Q: What does r2SCAN meta-GGA give for Co6GaAl5 (Cmmm, orthorhombic)?
A: The K_0 is 176 GPa.

Q: What does rev-vdW-DF2 give for brucite-type H2NiO2?
A: The K_0 is 65 GPa.
Experiment gives H2NiO2 (P-3m1) a bulk modulus of 88 GPa.

Q: What does r2SCAN meta-GGA give for TiIrSi (Pnma)?
A: The K_0 is 226 GPa.

Task: estimate the r2SCAN+rVV10 result for AsTeSe (C2/m, monoclinic).
Answer: K_0 26 GPa

Q: What does PET-OMat-S (machine-learned potential) give for Ga2Al5As5Bi2 (R3m)?
A: The K_0 is 54 GPa.

Q: What does GGA-PBEsol give for SrCaMgPAs (Cmc2_1, orthorhombic)?
A: The K_0 is 46 GPa.

Task: estimate the GGA-PBEsol result for Ru2AgCu3 (Amm2).
Answer: K_0 198 GPa

Q: What does r2SCAN meta-GGA give for Ni2HfSb (P63/mmc)?
A: The K_0 is 165 GPa.

Task: estimate the r2SCAN meta-GGA result for Ba2Al6O11 (Pnnm, orthorhombic).
Answer: K_0 126 GPa

Q: What does r2SCAN meta-GGA give for Sr5Si2Sb (I4/mcm, tetragonal)?
A: The K_0 is 36 GPa.

Q: What does GGA-PBEsol give for Cs2PtCd (P-3m1, trigonal)?
A: The K_0 is 20 GPa.

Task: estimate the r2SCAN meta-GGA result for BaRh3In2 (P6/mmm, hexagonal).
Answer: K_0 106 GPa